Task: estimate the r2SCAN+rVV10 result for La2FeRhTe6 in P21/c.
Answer: unit-cell volume 2241 Å³, number of formula units Z 8 and volume per atom 28.01 Å³

Task: estimate the Stillinger-Weber (force field) result for Hg₁₀SSe₈Te in No. 8.
Answer: volume of the conventional unit cell 1133 Å³ and number of formula units Z 2

Task: estimate the DFT-r2SCAN result for Nd₃Cu₄Ge₄ in No. 71.
Answer: unit cell volume (22 atoms) 412.9 Å³

Task: estimate the DFT-PBEsol result for KNbO3 in Pm-3m.
Answer: unit cell volume 63.02 Å³ and number of atoms in the cell 5

Task: estimate the PET-MAD-S 1.6+D3(BJ) (machine-learned potential) result for Zn₄Te₃S in No. 215.
Answer: cell volume 204.7 Å³ and number of formula units Z 1

Task: estimate the DFT-PBEsol result for chalcopyrite CuGaTe₂.
Answer: unit cell volume 428.1 Å³, number of atoms in the cell 16 and volume per atom 26.76 Å³

Q: What does DFT-PBEsol give for CaCrMnP₂ in No. 119?
A: The unit cell volume (10 atoms) is 147.1 Å³.

Q: What does PBEsol+U give for MgZnO₂ in No. 166?
A: The unit cell volume (hexagonal axes) is 110.7 Å³ and the number of formula units Z is 3.

Task: estimate the r2SCAN+rVV10 result for V3Mo in Immm.
Answer: unit cell volume 109.7 Å³ and number of atoms in the cell 8

Task: estimate the DFT-PBEsol result for In₂Te in No. 12.
Answer: unit cell volume (Z = 4) 353.8 Å³ and volume per atom 29.48 Å³

Q: What does DFT-PBEsol give for CuNiZn₂ in No. 123?
A: The unit cell volume is 47.69 Å³ and the number of formula units Z is 1.

Q: What does DFT-PBEsol give for BaCaZnBi2 in Cmc21?
A: The unit cell volume is 640.0 Å³ and the number of atoms in the cell is 20.

Q: What does DFT-r2SCAN give for ScCoGa₃ in No. 221?
A: The volume of the unit cell (Z = 3) is 225.6 Å³.

Q: What does DFT-r2SCAN give for Cs4MgI6 in R-3c?
A: The unit cell volume (hexagonal axes) is 3318 Å³ and the number of atoms in the cell is 66.

Task: estimate the PET-OMat-S (machine-learned potential) result for Y4PdAl3 in Pmm2.
Answer: cell volume V 193.8 Å³ and number of formula units Z 1

Q: What does OFR2 give for ScPt₅P in No. 123?
A: The conventional cell volume is 107.9 Å³ and the number of atoms in the cell is 7.